DFT results

formula, symmetry, method, remark, result
Sc2BiO, P4/nmm, DFT-r2SCAN, -, largest atom-resolved magnetic moment 0.65 Bohr magnetons; magnetization 0.14 T; absolute spin polarisation at the Fermi level 82 %; magnetic energy difference ΔE = E_other − E_FM (lowest-energy other order) 7 meV per magnetic atom
Zn4Ni15As, P4/mmm, DFT-r2SCAN, the magnetic order is undecided, largest atom-resolved magnetic moment 0.55 Bohr magnetons; magnetization 0.32 T; absolute spin polarisation at the Fermi level 53 %; magnetic energy difference ΔE = E_other − E_FM (lowest-energy other order) 0.0 meV per magnetic atom
Zn7YbSm16Sb32, I-42m, r²SCAN+rVV10, 4f moments left out; the magnetic order is undecided, largest atom-resolved magnetic moment 0.35 Bohr magnetons; magnetization 0.00 T; absolute spin polarisation at the Fermi level 0.00 %
UAgBr6, C2, r²SCAN+rVV10, the magnetic order is undecided, largest atom-resolved magnetic moment 1.22 Bohr magnetons; magnetization 0.00 T; magnetic energy difference ΔE = E_other − E_FM (lowest-energy other order) 0.0 meV per magnetic atom
Ba4Ni4SiO28P7, P1, r²SCAN+U, the magnetic order is undecided, largest atom-resolved magnetic moment 1.75 Bohr magnetons; magnetization 0.10 T; magnetic energy difference ΔE = E_other − E_FM (lowest-energy other order) 0.0 meV per magnetic atom
Cr3Al4MnO12, P-1, r²SCAN+U, -, largest atom-resolved magnetic moment 3.30 Bohr magnetons; magnetization 0.00 T; magnetic energy difference ΔE = E_other − E_FM (lowest-energy other order) -63 meV per magnetic atom
TlCoTe2, P-3m1, DFT-r2SCAN, the magnetic order is undecided, largest atom-resolved magnetic moment 0.18 Bohr magnetons; magnetization 0.01 T; absolute spin polarisation at the Fermi level 20 %; magnetic energy difference ΔE = E_other − E_FM (lowest-energy other order) 0.0 meV per magnetic atom
OsCs3O4, Pnma, DFT-r2SCAN, the magnetic order is undecided, largest atom-resolved magnetic moment 0.33 Bohr magnetons; magnetization 0.00 T; magnetic energy difference ΔE = E_other − E_FM (lowest-energy other order) 0.0 meV per magnetic atom
MnSnVO6, P21, r²SCAN+U+rVV10, the magnetic order is undecided, largest atom-resolved magnetic moment 4.01 Bohr magnetons; magnetization 0.12 T; magnetic energy difference ΔE = E_other − E_FM (lowest-energy other order) -5 meV per magnetic atom
AgHgF4, I4/mcm, DFT-r2SCAN, the magnetic order is undecided, largest atom-resolved magnetic moment 0.57 Bohr magnetons; magnetization 0.14 T; magnetic energy difference ΔE = E_other − E_FM (lowest-energy other order) -2 meV per magnetic atom
AlMn2NbC2, P63/mmc, DFT-PBEsol, -, largest atom-resolved magnetic moment 1.30 Bohr magnetons; magnetization 0.00 T; absolute spin polarisation at the Fermi level 0.00 %; magnetic energy difference ΔE = E_other − E_FM (lowest-energy other order) -45 meV per magnetic atom
Cu2FeHf, P1, DFT-r2SCAN, the magnetic order is undecided, largest atom-resolved magnetic moment 2.44 Bohr magnetons; absolute spin polarisation at the Fermi level 4 %